formula & space group & system & functional & result \\
\hline
PbZrO3 & P21/c & at 300 K & r2SCAN meta-GGA & force from third-order IFCs as % of that from second-order IFCs at classical thermal displacements 16; percent of heat-carrying phonon scattering due to four-phonon processes 8; percent of lattice heat conduction due to interband phonon tunneling 17 \\
bismuth oxide iodate (BiO(IO3)) & Pca2_1 & - & r2SCAN+rVV10 & V_zz at the Bi nucleus 19.7 ×10²¹ V/m²; asymmetry parameter η of the Bi EFG tensor 0.97; modulus of the bismuth nuclear quadrupole coupling e²Qq/h 201 MHz; highest Bi NQR frequency 30.8 MHz; V_zz at the I nucleus -56.9 ×10²¹ V/m²; asymmetry parameter η of the I EFG tensor 0.05 \\
Rb2NaNbOF5 & I4mm & - & r2SCAN meta-GGA & ΔH_f -3.09 eV atom⁻¹ \\
Zr2AlSe & Cmcm & - & r2SCAN meta-GGA & electronic DOS at the Fermi energy 0.43 per eV per atom \\